Computed values

Crystal  Space group  Theory  Remark  Result
TiBeBaO<sub>4</sub>  Cm  r2SCAN  -  conventional cell volume 213.4 Å³; number of atoms in the cell 14
MnS2  Pnnm  SevenNet-l3i5 (machine-learned potential)  -  conventional cell volume 85.05 Å³; number of atoms in the cell 6
ZnMgCa<sub>2</sub>N  P4/mmm  HSE06  -  conventional cell volume 103.6 Å³; number of atoms in the cell 5; volume per atom 20.72 Å³
Mo<sub>5</sub>Nb<sub>3</sub>  P4/mmm  HSE12s  -  conventional cell volume 129.1 Å³; number of atoms in the cell 8
Cu3PSe4  Pmn21  HSE06  -  conventional cell volume 332.8 Å³; number of formula units Z 2
GaAlBN<sub>3</sub>  Pm  PBEsol  -  conventional cell volume (Z = 2) 108.9 Å³
WZrCu<sub>6</sub>S<sub>8</sub>  F-43m  r2SCAN+rVV10  -  conventional cell volume (Z = 4) 1293 Å³
SrCa2TeO6  R-3  PBEsol  -  conventional cell volume (hexagonal axes) 425.5 Å³; number of atoms in the cell 30
Co<sub>3</sub>Y  R-3m  PBE  -  conventional cell volume (hexagonal axes) 523.8 Å³; number of atoms in the cell 36
Sc<sub>10</sub>B<sub>2</sub>Br<sub>15</sub>  P-1  r2SCAN  -  conventional cell volume (Z = 1) 667.4 Å³
Ti<sub>4</sub>SiN<sub>2</sub>  Cmcm  r2SCANh  -  conventional cell volume (28 atoms) 335.2 Å³
strontianite (SrCO3)  Pnma  LAK  -  conventional cell volume (20 atoms) 261.8 Å³
Pt3In  R-3m  PBEsol  -  conventional cell volume (hexagonal axes) 191.0 Å³; number of formula units Z 3; volume per atom 15.92 Å³
CsC<sub>2</sub>  I4/mmm  HSE06  -  conventional cell volume 179.0 Å³; number of formula units Z 2
P2S9  P1  r2SCAN+D4  -  conventional cell volume 279.2 Å³; number of atoms in the cell 11
KAgC2  P42/mmc  LDA  doubtful: it relaxed to a cell whose proportions differ from the given one's by over 8%  conventional cell volume 178.4 Å³; number of formula units Z 2
BiF3  Fm-3m  WC  -  conventional cell volume (16 atoms) 186.5 Å³; volume per atom 11.66 Å³
sodium manganese(III) oxide  Cmc2<sub>1</sub>  PBEsol  -  conventional cell volume (Z = 4) 172.6 Å³; volume per atom 10.79 Å³
tungsten oxide tetrafluoride  P-1  B3LYP  it relaxed far from the starting structure  conventional cell volume 705.1 Å³; number of formula units Z 4; volume per atom 29.38 Å³
Bi<sub>2</sub>LaAs  C2/m  SOGGA11  -  conventional cell volume 219.8 Å³; number of formula units Z 2
In<sub>4</sub>P<sub>6</sub>S<sub>18</sub>  P2<sub>1</sub>/c  SCAN  -  conventional cell volume (56 atoms) 1301 Å³; volume per atom 23.24 Å³
strontium triarsenide  C2/m  LDA  -  conventional cell volume 376.3 Å³; number of atoms in the cell 16
BeYB  P6<sub>3</sub>/mmc  r2SCAN  -  conventional cell volume 85.68 Å³; number of formula units Z 2; volume per atom 14.28 Å³
ThCr2Si2-type LuIr2Si2  I4/mmm  PBE  -  conventional cell volume (10 atoms) 162.7 Å³; volume per atom 16.27 Å³